Simulation summary

With r2SCAN meta-GGA, we obtain for InLuO8P2 in I-4m2 a unit cell volume (24 atoms) of 270.3 Å³. Calculations on Ag3Ti in Fm-3m with MACE-MPA-0 (machine-learned potential) yield a unit cell volume of 284.3 Å³ and a number of formula units Z of 4. With MACE-MPA-0 (machine-learned potential), we obtain for Cd5ZnS3Se3 in P3m1 a unit cell volume of 325.5 Å³, a number of formula units Z of 1 and a volume per atom of 27.12 Å³. Calculations on TaV4Zr in Pmma with PET-OMAD-S (machine-learned potential) yield a unit cell volume (Z = 2) of 182.9 Å³. Calculations on BiO8Se2V in P2_1/c with optB88-vdW yield a unit cell volume of 1336 Å³ and a number of atoms in the cell of 96. Calculations on rock-salt cadmium oxide with DFT (PBEsol) yield a unit cell volume of 104.0 Å³ and a number of atoms in the cell of 8. Calculations on Cd6SSe2Te3 in Pmm2 with Stillinger-Weber (force field) yield a unit cell volume of 362.3 Å³ and a number of formula units Z of 1. Calculations on D022 Pt3V in I4/mmm with DFT (PBEsol) yield a unit cell volume (8 atoms) of 114.9 Å³ and a volume per atom of 14.36 Å³. Calculations on HfO3Ti2 in P-62m with r2SCAN meta-GGA yield a unit cell volume of 65.46 Å³, a number of formula units Z of 1 and a volume per atom of 10.91 Å³. Calculations on cubic antiperovskite BiNSr3 with r²SCAN+rVV10 yield a unit cell volume (Z = 1) of 140.5 Å³. With optPBE-vdW, we obtain for HgPRb in P4/nmm a unit cell volume of 175.5 Å³, a number of formula units Z of 2 and a volume per atom of 29.25 Å³. With r2SCAN meta-GGA, we obtain for CGa7 in Fmm2 a unit cell volume (192 atoms) of 3510 Å³ and a volume per atom of 18.28 Å³.